Compound & Space group & Functional & Result \\
\hline
Na$_6$CdO$_4$ & P4$_2$/nmc & r²SCAN & vibrational Helmholtz energy A$_{vib}$ at 50 K 46 meV atom⁻¹; vibrational Helmholtz energy A$_{vib}$ at 100 K 44 meV atom⁻¹; vibrational Helmholtz energy A$_{vib}$ at 200 K 32 meV atom⁻¹; vibrational Helmholtz energy A$_{vib}$ at 298 K 10 meV atom⁻¹; vibrational Helmholtz energy A$_{vib}$ at 600 K -96 meV atom⁻¹; vibrational Helmholtz energy A$_{vib}$ at 1000 K -294 meV atom⁻¹ \\
Sr$_2$Sn$_3$O$_8$ & C2/m & r²SCAN & vibrational Helmholtz energy A$_{vib}$ at 50 K 62 meV atom⁻¹; vibrational Helmholtz energy A$_{vib}$ at 100 K 61 meV atom⁻¹; vibrational Helmholtz energy A$_{vib}$ at 200 K 51 meV atom⁻¹; vibrational Helmholtz energy A$_{vib}$ at 298 K 33 meV atom⁻¹; vibrational Helmholtz energy A$_{vib}$ at 600 K -57 meV atom⁻¹; vibrational Helmholtz energy A$_{vib}$ at 1000 K -232 meV atom⁻¹ \\
MnSiF$_6$ & R$\bar{3}$ & r²SCAN+U & vibrational Helmholtz energy A$_{vib}$ at 50 K 67 meV atom⁻¹; vibrational Helmholtz energy A$_{vib}$ at 100 K 65 meV atom⁻¹; vibrational Helmholtz energy A$_{vib}$ at 200 K 55 meV atom⁻¹; vibrational Helmholtz energy A$_{vib}$ at 298 K 38 meV atom⁻¹; vibrational Helmholtz energy A$_{vib}$ at 600 K -51 meV atom⁻¹; vibrational Helmholtz energy A$_{vib}$ at 1000 K -224 meV atom⁻¹ \\
C8H14O12Sr2 & P21/c & r²SCAN+rVV10 & vibrational Helmholtz energy A$_{vib}$ at 50 K 189 meV atom⁻¹; vibrational Helmholtz energy A$_{vib}$ at 100 K 188 meV atom⁻¹; vibrational Helmholtz energy A$_{vib}$ at 200 K 181 meV atom⁻¹; vibrational Helmholtz energy A$_{vib}$ at 298 K 171 meV atom⁻¹; vibrational Helmholtz energy A$_{vib}$ at 600 K 114 meV atom⁻¹; vibrational Helmholtz energy A$_{vib}$ at 1000 K 0.0 meV atom⁻¹ \\
Sr$_2$RhF$_7$ & P2$_1$/c & r²SCAN & vibrational Helmholtz energy A$_{vib}$ at 50 K 48 meV atom⁻¹; vibrational Helmholtz energy A$_{vib}$ at 100 K 45 meV atom⁻¹; vibrational Helmholtz energy A$_{vib}$ at 200 K 31 meV atom⁻¹; vibrational Helmholtz energy A$_{vib}$ at 298 K 8 meV atom⁻¹; vibrational Helmholtz energy A$_{vib}$ at 600 K -101 meV atom⁻¹; vibrational Helmholtz energy A$_{vib}$ at 1000 K -304 meV atom⁻¹ \\
BaSr4O5 & C2/m & r²SCAN & vibrational Helmholtz energy A$_{vib}$ at 50 K 38 meV atom⁻¹; vibrational Helmholtz energy A$_{vib}$ at 100 K 36 meV atom⁻¹; vibrational Helmholtz energy A$_{vib}$ at 200 K 20 meV atom⁻¹; vibrational Helmholtz energy A$_{vib}$ at 298 K -5 meV atom⁻¹; vibrational Helmholtz energy A$_{vib}$ at 600 K -125 meV atom⁻¹; vibrational Helmholtz energy A$_{vib}$ at 1000 K -343 meV atom⁻¹ \\
Rb2Ge2S5 & C2/c & r²SCAN+rVV10 & vibrational Helmholtz energy A$_{vib}$ at 50 K 34 meV atom⁻¹; vibrational Helmholtz energy A$_{vib}$ at 100 K 29 meV atom⁻¹; vibrational Helmholtz energy A$_{vib}$ at 200 K 6 meV atom⁻¹; vibrational Helmholtz energy A$_{vib}$ at 298 K -26 meV atom⁻¹; vibrational Helmholtz energy A$_{vib}$ at 600 K -167 meV atom⁻¹; vibrational Helmholtz energy A$_{vib}$ at 1000 K -412 meV atom⁻¹ \\
NaHSeO$_4$ & P2$_1$/c & r²SCAN & vibrational Helmholtz energy A$_{vib}$ at 50 K 103 meV atom⁻¹; vibrational Helmholtz energy A$_{vib}$ at 100 K 101 meV atom⁻¹; vibrational Helmholtz energy A$_{vib}$ at 200 K 90 meV atom⁻¹; vibrational Helmholtz energy A$_{vib}$ at 298 K 73 meV atom⁻¹; vibrational Helmholtz energy A$_{vib}$ at 600 K -13 meV atom⁻¹; vibrational Helmholtz energy A$_{vib}$ at 1000 K -177 meV atom⁻¹ \\
AlB$_2$ & P6/mmm & r²SCAN & vibrational Helmholtz energy A$_{vib}$ at 50 K 95 meV atom⁻¹; vibrational Helmholtz energy A$_{vib}$ at 100 K 94 meV atom⁻¹; vibrational Helmholtz energy A$_{vib}$ at 200 K 90 meV atom⁻¹; vibrational Helmholtz energy A$_{vib}$ at 298 K 80 meV atom⁻¹; vibrational Helmholtz energy A$_{vib}$ at 600 K 21 meV atom⁻¹; vibrational Helmholtz energy A$_{vib}$ at 1000 K -110 meV atom⁻¹ \\
SnV$_4$S$_8$ & F$\bar{4}$3m & r²SCAN & vibrational Helmholtz energy A$_{vib}$ at 50 K 44 meV atom⁻¹; vibrational Helmholtz energy A$_{vib}$ at 100 K 42 meV atom⁻¹; vibrational Helmholtz energy A$_{vib}$ at 200 K 30 meV atom⁻¹; vibrational Helmholtz energy A$_{vib}$ at 298 K 8 meV atom⁻¹; vibrational Helmholtz energy A$_{vib}$ at 600 K -100 meV atom⁻¹; vibrational Helmholtz energy A$_{vib}$ at 1000 K -301 meV atom⁻¹ \\
BaPd$_5$ & P6/mmm & r²SCAN & vibrational Helmholtz energy A$_{vib}$ at 50 K 21 meV atom⁻¹; vibrational Helmholtz energy A$_{vib}$ at 100 K 15 meV atom⁻¹; vibrational Helmholtz energy A$_{vib}$ at 200 K -12 meV atom⁻¹; vibrational Helmholtz energy A$_{vib}$ at 298 K -50 meV atom⁻¹; vibrational Helmholtz energy A$_{vib}$ at 600 K -210 meV atom⁻¹; vibrational Helmholtz energy A$_{vib}$ at 1000 K -483 meV atom⁻¹ \\
o-LiMnO$_2$ & - & r²SCAN+U & vibrational Helmholtz energy A$_{vib}$ at 50 K 68 meV atom⁻¹; vibrational Helmholtz energy A$_{vib}$ at 100 K 67 meV atom⁻¹; vibrational Helmholtz energy A$_{vib}$ at 200 K 60 meV atom⁻¹; vibrational Helmholtz energy A$_{vib}$ at 298 K 46 meV atom⁻¹; vibrational Helmholtz energy A$_{vib}$ at 600 K -34 meV atom⁻¹; vibrational Helmholtz energy A$_{vib}$ at 1000 K -195 meV atom⁻¹ \\
Sr$_6$TaO$_8$ & Fm$\bar{3}$m & r²SCAN & vibrational Helmholtz energy A$_{vib}$ at 50 K 45 meV atom⁻¹; vibrational Helmholtz energy A$_{vib}$ at 100 K 42 meV atom⁻¹; vibrational Helmholtz energy A$_{vib}$ at 200 K 27 meV atom⁻¹; vibrational Helmholtz energy A$_{vib}$ at 298 K 4 meV atom⁻¹; vibrational Helmholtz energy A$_{vib}$ at 600 K -110 meV atom⁻¹; vibrational Helmholtz energy A$_{vib}$ at 1000 K -319 meV atom⁻¹ \\
CaCd$_2$As$_2$ & P$\bar{3}$m1 & r²SCAN & vibrational Helmholtz energy A$_{vib}$ at 50 K 22 meV atom⁻¹; vibrational Helmholtz energy A$_{vib}$ at 100 K 17 meV atom⁻¹; vibrational Helmholtz energy A$_{vib}$ at 200 K -8 meV atom⁻¹; vibrational Helmholtz energy A$_{vib}$ at 298 K -45 meV atom⁻¹; vibrational Helmholtz energy A$_{vib}$ at 600 K -201 meV atom⁻¹; vibrational Helmholtz energy A$_{vib}$ at 1000 K -467 meV atom⁻¹ \\
rocksalt SrSe & - & r²SCAN+rVV10 & vibrational Helmholtz energy A$_{vib}$ at 50 K 22 meV atom⁻¹; vibrational Helmholtz energy A$_{vib}$ at 100 K 16 meV atom⁻¹; vibrational Helmholtz energy A$_{vib}$ at 200 K -8 meV atom⁻¹; vibrational Helmholtz energy A$_{vib}$ at 298 K -45 meV atom⁻¹; vibrational Helmholtz energy A$_{vib}$ at 600 K -200 meV atom⁻¹; vibrational Helmholtz energy A$_{vib}$ at 1000 K -466 meV atom⁻¹ \\
Rb$_2$MnS$_2$ & Ibam & r²SCAN+rVV10 & vibrational Helmholtz energy A$_{vib}$ at 50 K 26 meV atom⁻¹; vibrational Helmholtz energy A$_{vib}$ at 100 K 20 meV atom⁻¹; vibrational Helmholtz energy A$_{vib}$ at 200 K -5 meV atom⁻¹; vibrational Helmholtz energy A$_{vib}$ at 298 K -40 meV atom⁻¹; vibrational Helmholtz energy A$_{vib}$ at 600 K -193 meV atom⁻¹; vibrational Helmholtz energy A$_{vib}$ at 1000 K -455 meV atom⁻¹ \\
BaF$_4$ & P2$_1$/m & r²SCAN & vibrational Helmholtz energy A$_{vib}$ at 50 K 39 meV atom⁻¹; vibrational Helmholtz energy A$_{vib}$ at 100 K 36 meV atom⁻¹; vibrational Helmholtz energy A$_{vib}$ at 200 K 18 meV atom⁻¹; vibrational Helmholtz energy A$_{vib}$ at 600 K -133 meV atom⁻¹; vibrational Helmholtz energy A$_{vib}$ at 1000 K -356 meV atom⁻¹ \\
CaPdP$_2$O$_7$ & Imma & r²SCAN & vibrational Helmholtz energy A$_{vib}$ at 50 K 90 meV atom⁻¹; vibrational Helmholtz energy A$_{vib}$ at 100 K 89 meV atom⁻¹; vibrational Helmholtz energy A$_{vib}$ at 200 K 81 meV atom⁻¹; vibrational Helmholtz energy A$_{vib}$ at 298 K 66 meV atom⁻¹; vibrational Helmholtz energy A$_{vib}$ at 600 K -9 meV atom⁻¹; vibrational Helmholtz energy A$_{vib}$ at 1000 K -160 meV atom⁻¹ \\
monoclinic Cr$_3$Se$_4$ & - & r²SCAN & vibrational Helmholtz energy A$_{vib}$ at 50 K 31 meV atom⁻¹; vibrational Helmholtz energy A$_{vib}$ at 100 K 28 meV atom⁻¹; vibrational Helmholtz energy A$_{vib}$ at 200 K 10 meV atom⁻¹; vibrational Helmholtz energy A$_{vib}$ at 298 K -19 meV atom⁻¹; vibrational Helmholtz energy A$_{vib}$ at 600 K -151 meV atom⁻¹; vibrational Helmholtz energy A$_{vib}$ at 1000 K -384 meV atom⁻¹ \\
PtGeSe & Pca21 & r²SCAN & vibrational Helmholtz energy A$_{vib}$ at 50 K 33 meV atom⁻¹; vibrational Helmholtz energy A$_{vib}$ at 100 K 30 meV atom⁻¹; vibrational Helmholtz energy A$_{vib}$ at 200 K 13 meV atom⁻¹; vibrational Helmholtz energy A$_{vib}$ at 298 K -15 meV atom⁻¹; vibrational Helmholtz energy A$_{vib}$ at 600 K -143 meV atom⁻¹; vibrational Helmholtz energy A$_{vib}$ at 1000 K -371 meV atom⁻¹ \\
Y3Pd & Pnma & r²SCAN & vibrational Helmholtz energy A$_{vib}$ at 50 K 19 meV atom⁻¹; vibrational Helmholtz energy A$_{vib}$ at 100 K 12 meV atom⁻¹; vibrational Helmholtz energy A$_{vib}$ at 200 K -15 meV atom⁻¹; vibrational Helmholtz energy A$_{vib}$ at 298 K -54 meV atom⁻¹; vibrational Helmholtz energy A$_{vib}$ at 600 K -219 meV atom⁻¹; vibrational Helmholtz energy A$_{vib}$ at 1000 K -498 meV atom⁻¹ \\
Ca$_2$Ga$_2$O$_2$Se$_3$ & P$\bar{3}$m1 & r²SCAN+rVV10 & vibrational Helmholtz energy A$_{vib}$ at 50 K 41 meV atom⁻¹; vibrational Helmholtz energy A$_{vib}$ at 100 K 38 meV atom⁻¹; vibrational Helmholtz energy A$_{vib}$ at 200 K 22 meV atom⁻¹; vibrational Helmholtz energy A$_{vib}$ at 298 K -3 meV atom⁻¹; vibrational Helmholtz energy A$_{vib}$ at 600 K -123 meV atom⁻¹; vibrational Helmholtz energy A$_{vib}$ at 1000 K -340 meV atom⁻¹ \\
AgCr$_2$Se$_4$ & Fd$\bar{3}$m & r²SCAN & vibrational Helmholtz energy A$_{vib}$ at 50 K 29 meV atom⁻¹; vibrational Helmholtz energy A$_{vib}$ at 100 K 24 meV atom⁻¹; vibrational Helmholtz energy A$_{vib}$ at 200 K 4 meV atom⁻¹; vibrational Helmholtz energy A$_{vib}$ at 298 K -28 meV atom⁻¹; vibrational Helmholtz energy A$_{vib}$ at 600 K -167 meV atom⁻¹; vibrational Helmholtz energy A$_{vib}$ at 1000 K -412 meV atom⁻¹ \\
LaBiAl$_2$O$_6$ & Imm2 & r²SCAN & vibrational Helmholtz energy A$_{vib}$ at 50 K 68 meV atom⁻¹; vibrational Helmholtz energy A$_{vib}$ at 100 K 66 meV atom⁻¹; vibrational Helmholtz energy A$_{vib}$ at 200 K 57 meV atom⁻¹; vibrational Helmholtz energy A$_{vib}$ at 298 K 41 meV atom⁻¹; vibrational Helmholtz energy A$_{vib}$ at 600 K -44 meV atom⁻¹; vibrational Helmholtz energy A$_{vib}$ at 1000 K -213 meV atom⁻¹ \\
C$_7$H$_6$N$_2$S & P2$_1$/m & r²SCAN+rVV10 & vibrational Helmholtz energy A$_{vib}$ at 50 K 207 meV atom⁻¹; vibrational Helmholtz energy A$_{vib}$ at 100 K 206 meV atom⁻¹; vibrational Helmholtz energy A$_{vib}$ at 200 K 201 meV atom⁻¹; vibrational Helmholtz energy A$_{vib}$ at 298 K 192 meV atom⁻¹; vibrational Helmholtz energy A$_{vib}$ at 600 K 148 meV atom⁻¹; vibrational Helmholtz energy A$_{vib}$ at 1000 K 52 meV atom⁻¹ \\
Ca$_2$MgSe$_3$ & Immm & r²SCAN & vibrational Helmholtz energy A$_{vib}$ at 50 K 28 meV atom⁻¹; vibrational Helmholtz energy A$_{vib}$ at 100 K 24 meV atom⁻¹; vibrational Helmholtz energy A$_{vib}$ at 200 K 4 meV atom⁻¹; vibrational Helmholtz energy A$_{vib}$ at 298 K -28 meV atom⁻¹; vibrational Helmholtz energy A$_{vib}$ at 600 K -167 meV atom⁻¹; vibrational Helmholtz energy A$_{vib}$ at 1000 K -411 meV atom⁻¹ \\
Ba4HfRu3O12 & R-3m & r²SCAN & vibrational Helmholtz energy A$_{vib}$ at 50 K 56 meV atom⁻¹; vibrational Helmholtz energy A$_{vib}$ at 100 K 53 meV atom⁻¹; vibrational Helmholtz energy A$_{vib}$ at 200 K 41 meV atom⁻¹; vibrational Helmholtz energy A$_{vib}$ at 298 K 20 meV atom⁻¹; vibrational Helmholtz energy A$_{vib}$ at 600 K -82 meV atom⁻¹; vibrational Helmholtz energy A$_{vib}$ at 1000 K -273 meV atom⁻¹ \\
Cu$_2$NiGeO$_4$ & P2/m & r²SCAN+U & vibrational Helmholtz energy A$_{vib}$ at 50 K 67 meV atom⁻¹; vibrational Helmholtz energy A$_{vib}$ at 100 K 65 meV atom⁻¹; vibrational Helmholtz energy A$_{vib}$ at 200 K 56 meV atom⁻¹; vibrational Helmholtz energy A$_{vib}$ at 298 K 39 meV atom⁻¹; vibrational Helmholtz energy A$_{vib}$ at 600 K -49 meV atom⁻¹; vibrational Helmholtz energy A$_{vib}$ at 1000 K -220 meV atom⁻¹ \\
AuAl$_5$Te$_8$ & P$\bar{4}$2m & r²SCAN+rVV10 & vibrational Helmholtz energy A$_{vib}$ at 50 K 29 meV atom⁻¹; vibrational Helmholtz energy A$_{vib}$ at 100 K 22 meV atom⁻¹; vibrational Helmholtz energy A$_{vib}$ at 200 K -2 meV atom⁻¹; vibrational Helmholtz energy A$_{vib}$ at 298 K -38 meV atom⁻¹; vibrational Helmholtz energy A$_{vib}$ at 600 K -188 meV atom⁻¹; vibrational Helmholtz energy A$_{vib}$ at 1000 K -447 meV atom⁻¹ \\
Ba2ZnGe2O7 & P-421m & r²SCAN & vibrational Helmholtz energy A$_{vib}$ at 50 K 61 meV atom⁻¹; vibrational Helmholtz energy A$_{vib}$ at 100 K 59 meV atom⁻¹; vibrational Helmholtz energy A$_{vib}$ at 200 K 46 meV atom⁻¹; vibrational Helmholtz energy A$_{vib}$ at 298 K 25 meV atom⁻¹; vibrational Helmholtz energy A$_{vib}$ at 600 K -75 meV atom⁻¹; vibrational Helmholtz energy A$_{vib}$ at 1000 K -264 meV atom⁻¹ \\
Ca$_2$RuH$_6$ & Fm$\bar{3}$m & r²SCAN & vibrational Helmholtz energy A$_{vib}$ at 50 K 145 meV atom⁻¹; vibrational Helmholtz energy A$_{vib}$ at 100 K 144 meV atom⁻¹; vibrational Helmholtz energy A$_{vib}$ at 200 K 138 meV atom⁻¹; vibrational Helmholtz energy A$_{vib}$ at 298 K 128 meV atom⁻¹; vibrational Helmholtz energy A$_{vib}$ at 600 K 73 meV atom⁻¹; vibrational Helmholtz energy A$_{vib}$ at 1000 K -44 meV atom⁻¹ \\
monoclinic Ta$_6$S & - & r²SCAN & vibrational Helmholtz energy A$_{vib}$ at 50 K 29 meV atom⁻¹; vibrational Helmholtz energy A$_{vib}$ at 100 K 25 meV atom⁻¹; vibrational Helmholtz energy A$_{vib}$ at 200 K 5 meV atom⁻¹; vibrational Helmholtz energy A$_{vib}$ at 298 K -27 meV atom⁻¹; vibrational Helmholtz energy A$_{vib}$ at 600 K -166 meV atom⁻¹; vibrational Helmholtz energy A$_{vib}$ at 1000 K -409 meV atom⁻¹ \\